We ran r2SCAN+rVV10 on amorphous Si73Al15Na12 oxide (remark: a learned potential made the glass; the cells have voids; this method failed its lab check; its conductivities tend to be low) and found that its κ_AF at 100 K is 0.449 W/(m·K), its κ_AF at 150 K is 0.621 W/(m·K), its κ_AF at 200 K is 0.740 W/(m·K), its κ_AF at 250 K is 0.826 W/(m·K), its κ_AF at 400 K is 0.979 W/(m·K) and its κ_AF at 500 K is 1.04 W/(m·K).

We ran r2SCAN+rVV10 and HSE06 on tetragonal AlInMnSe4 [I-4] (remark: signs depend on the cell's orientation) and found that its piezoelectric strain tensor component d14 is 6.0 pC/N, its piezoelectric strain tensor component d15 is 1.1 pC/N, its piezoelectric strain tensor component d31 is 1.0 pC/N and its piezoelectric strain tensor component d36 is 9.1 pC/N.

When tetragonal Al5CoNi3Pt [I4/mmm] is calculated with DFT (r2SCAN), the N(E) within ~0.4 eV of E_F is 0.356 states/eV per atom, the near-E_F spin polarization is -11.24 %, the largest single-site spin moment (m_max) is 1.254 μ_B and the energy measured from that of the P4mm ordering with an unlike-pair fraction of 18% is -8.840 meV atom⁻¹.

When monoclinic O8Ta2W [Cm] (using the V2WO8 cell parameters) is calculated with DFT (r2SCAN), the softest optical mode frequency at q = 0 (negative if unstable) is -100.8 cm-1, the one-third of the trace of the high-frequency dielectric tensor is 4.427 and the n_∞ (orientational average) is 2.104.

We ran DFT (r2SCAN) on Mg14GaSb [P-6m2] and found that its lightness in the CIE L*a*b* color space is 94, its CIELAB red-green coordinate a* is 0.00, its CIELAB yellow-blue coordinate b* is 0.00 and its metric chroma C*_ab is 0.00.

When a (100) slab of tetragonal sodium zinc arsenate [I-4] (film thickness 12.8 Å) is calculated with DFT (r2SCAN), the surface formation energy is 0.68 J m-2.

When neutral interstitial C in cubic CoInZnZr [F-43m] (32-atom supercell, referenced to the pure elements) is calculated with r2SCAN+rVV10 (remark: doubtful: it includes the strain energy of another functional's geometry), the defect formation enthalpy ΔH_f is 1.27 eV.

When monoclinic Ge3Se4Sn [Pm] is calculated with r2SCAN+rVV10, the softest optical mode frequency at q = 0 (negative if unstable) is 35.04 cm-1.